Calculated properties

Task: estimate the PET-OMat-S (machine-learned potential) result for B3AlAs4 in Amm2.
Answer: VRH shear modulus G 73.16 GPa, E_VRH 177.3 GPa, Hill-averaged Poisson ratio 0.212, HV (empirical estimate) 11.05 GPa, polycrystalline longitudinal sound velocity 6.636 km/s and transverse sound velocity vt of the polycrystalline aggregate 4.012 km/s